DFT results

Formula  Space group  Theory  Remark  Net moment per formula unit [μB]
Ba4 O12 Os2 V1  R-3m, rhombohedral  r2SCAN  another spin order may be lower  5.00
I1 Na1 O6 Pb1  P4_2nm, tetragonal  r2SCAN+rVV10  -  0.00
Al4 Fe1 Y1  P2_1/m, monoclinic  r2SCAN  -  0.00
La1 Mg1 Ru1  C2/m, monoclinic  r2SCAN  -  0.00
FeNi  Pm-3m  PBEsol  -  3.47
Ca2PtInGaAs3  P-3m1  r2SCAN+rVV10  -  0.00
O4 Ti1 V1  Pmc2_1, orthorhombic  HSE06  other calculations of this phase find no net moment  1.00
As2 Fe2 Th1  I4/mmm, tetragonal  r2SCAN  -  0.00
Al3 Si3 Yb2  Amm2, orthorhombic  r2SCAN  -  0.00
Ga2 O6 Se1  P4_2/mnm, tetragonal  r2SCAN  -  0.00
Ba1 Ga1 Pt1 Sn2  I4mm, tetragonal  r2SCAN+rVV10  -  0.00
MgAlTe2I  I-42d  r2SCAN+rVV10  -  0.00